Calculated properties

DFT-r2SCAN predicts that TaZn (Cmme) has a states at the Fermi level per eV per atom of its element (Ta 5d) of 0.51 and a states at the Fermi level per eV per atom of its element (Zn 3d) of 0.008.
r2SCAN+rVV10 gives BaSr2I6 (C2/m) an electrons per atom (filled shells, Ba 5p) of 6.0, a band centre from the valence band top (filled shells, Ba 5p) of -12.15 eV, an electrons per atom (filled shells, I 5p) of 5.7 and a band centre from the valence band top (filled shells, I 5p) of -1.16 eV.
r2SCAN+U predicts that Ba2Pu2O7 (Imma) has a sizes of spin moments (with spin-orbit coupling, Pu) of 2.58 μB and a net spin moment (with spin-orbit coupling) of 5.70 μB per formula unit.
r2SCAN, with independent particles gives Y2Cu17 (R-3m) a film's extinction coefficient k at 365 nm of 2.66 and a film's refractive index n at 365 nm of 1.42.
r2SCAN + spin-orbit coupling gives Ca2Ga2SiO6(OH)2 (I-42m) a valence spin splitting of 3 meV and a conduction spin splitting of 0.00 meV.
r2SCAN+rVV10 predicts that PdCoO2(0001) [R-3m] grown on MgTi2O5(001) [Cmcm] (remark: this method failed a lab check: work of separation) has a work of separation of 2.28 J/m².
DFT-r2SCAN gives the (001) surface of Zn2InGa2 (I4/mmm) (ending in In over Zn and, on the other side, ending in Zn over 2 Ga) a mean surface energy of 0.93 J/m² and a mean tensile surface stress averaged over directions of -0.1 N/m.
DFT-HSE06 predicts that Ag(NH3)Br(100) (P2_1/m) (Br-terminated, with 2 H beneath, from the bulk band edges) has a surface electron affinity of 4.0 eV.
r2SCAN+rVV10 with HSE06 band edges gives the InOBr/HfNI vdW heterojunction an electron barrier from the lower sheet into the upper of -0.450 eV.
DFT-r2SCAN predicts that delta-Pu (Fm-3m) has a wavelength (dip in reflectance) of 520 nm and a reflectance (dip in reflectance) of 65 %.
DFT-r2SCAN gives Sr2CuO2Br (R-3m) a strongest Raman line of 315 cm-1, a strongest Raman line percent of area of 78, a strongest Raman line efficiency of 77 ×10⁻⁹ per cm per sr, a total Raman efficiency of 99 ×10⁻⁹ per cm per sr and a mean electronic permittivity of 3.61.
DFT-HSE06 gives an interstitial Cl atom in amorphous W25O75 (mean value for the sites sampled) (remark: this method missed its lab check; a learned potential made the glass; only 3 of 6 sites gave a value) a vertical level above valence band (charge -1 to 0) of 0.15 eV and a vertical level below conduction band (charge -1 to 0) of 3.53 eV.
DFT-r2SCAN predicts that Ca2CrH6 (Fm-3m) has a reflectance (450 nm) of 16 %, a reflectance (550 nm) of 14 %, a reflectance (633 nm) of 14 % and a reflectance (650 nm) of 14 %.
DFT-r2SCAN predicts that LiPr4IrO8 (Cmmm) (remark: 4f moments left out) has a largest atomic moment of 0.90 μB, a magnetisation of 0.00 T and a lead of parallel spins over the best other order of -30 meV per magnetic atom.
DFT-HSE06 gives the C–C complex (C_N–C_N) in beta-Si3N4 a net spin moment (charge 0) of 0 μB and a net spin moment (charge -2) of 0 μB.
DFT-r2SCAN predicts that LiCaCuSiS4 (Pc) has a volume of 20 Å³/atom.
r2SCAN+rVV10 with HSE06 band edges gives a Sr self-interstitial in Sr3TeS2 (Immm) (in the growth regime where the defect forms most readily) (remark: further charges may be stable) a formation energy with Fermi level at valence band top (charge +2) of -1.03 eV, a formation energy with Fermi level at valence band top (charge +1) of 1.45 eV and a formation energy with Fermi level at valence band top (charge 0) of 4.06 eV.
r2SCAN + spin-orbit coupling gives p-type transport in Zn2TeSe (R3m) (remark: The undoped crystal's own electrons and holes change the coefficient by 10 μV/K or more up to 10¹⁸ per cm³ at 900 K, and the second set's often at heavier doping and lower temperature too. Those values hang on the gap, and on giving electrons and holes the same relaxation time. r2SCAN usually makes a gap too narrow. HSE06 gives these bands a gap of 1.26 eV) a Seebeck coefficient at 600 K (doping 1e+18 per cm³) of 487 μV/K, a Seebeck coefficient at 600 K (doping 1e+19 per cm³) of 294 μV/K, a Seebeck coefficient at 600 K (doping 1e+20 per cm³) of 136 μV/K and a Seebeck coefficient at 600 K (doping 1e+21 per cm³) of 50 μV/K.
r2SCAN+rVV10 predicts that amorphous B71N29 at 2.458 g/cm³ (remark: a learned potential made the glass) has a Cahill-Pohl minimum thermal conductivity at 300 K of 1.9 W/(m K), a Cahill-Pohl minimum thermal conductivity at high temperature of 3.8 W/(m K), a longitudinal speed of sound of 12.3 km/s and a transverse speed of sound of 7.30 km/s.
DFT-r2SCAN gives Al2Ti5N3 (R-3m) a volume of 12 Å³/atom.
r2SCAN+rVV10 gives In2SnAs3 (Imm2) a states at the Fermi level per eV per atom of its element (In 5s) of 0.11, a states at the Fermi level per eV per atom of its element (In 5p) of 0.12, a states at the Fermi level per eV per atom of its element (Sn 5s) of 0.099, a states at the Fermi level per eV per atom of its element (Sn 5p) of 0.13, a states at the Fermi level per eV per atom of its element (As 4s) of 0.042 and a states at the Fermi level per eV per atom of its element (As 4p) of 0.12.
rVV10 predicts that GeSi7C2 (Cm) (on the lattice of SnSi7C2) has a density of states within about 0.2 eV of the Fermi level of 0.026 states/eV per atom.
DFT-r2SCAN predicts that Zn4B6O12Te (I-43m) (remark: signs depend on the cell's orientation) has a Pockels coefficient (r41) of 0.25 pm/V.
DFT-HSE06 gives Ca2TiWO6 (P2_1/c) a sizes of the largest moments within atomic spheres (W) of 0.80 μB and a sizes of the largest moments within atomic spheres (Ti) of 0.10 μB.
DFT-PBEsol predicts that CaZnP(001) (C2/m) (12.5 Å thin film) has a calculated smallest direct gap of 0.934 eV.
DFT-HSE06 gives Cr2SiMoC4 (P3m1) (on the lattice of Ti2SiMoC4) a calculated band gap of 0.0 eV.
LAK gives Ge2STe(100) (P2_1/m) (5.8 Å thin film) (remark: doubtful: the cell's symmetry or starting geometry may have kept it from a lower structure) a calculated band gap of 1.1 eV.
r2SCAN+rVV10 predicts that amorphous Si0.95Sr0.05O0.093N1.238 (remark: a learned potential made the glass) has a harmonic heat capacity (500 K) of 0.903 J/(g K) and a harmonic heat capacity (600 K) of 0.969 J/(g K).
rVV10 gives SnReS4 (P3m1) a density of states within about 0.2 eV of the Fermi level of 0.352 states/eV per atom, a shear modulus (Hill average) of 20.72 GPa, a Young's modulus (Hill average) of 54.49 GPa and a Poisson's ratio (Hill average) of 0.315.
r2SCAN+U predicts that MgNiO2 (P4/mmm) (for T = 300 K) has a lattice thermal conductivity (a) of 45 W/(m K), a lattice thermal conductivity (b) of 45 W/(m K) and a lattice thermal conductivity (c) of 43 W/(m K).
the study of a defect in HSE06 (with r2SCAN+rVV10's lattice and size correction) predicts that an interstitial H atom in AgCu9Be5Si5Te20 (I-4) has a formation energy of interstitial H⁺ at the valence-band top, from H2 gas, by HSE06 of 1.67 eV.
r2SCAN+rVV10 with dielectric-dependent hybrid r2SCAN band edges gives CdSnAs2(110) [I-42d] with an AgGaTe2(110) [I-42d] overlayer (remark: not checked against measurements) a valence offset (film less substrate) of -0.03 eV and a conduction offset (film less substrate) of 0.94 eV.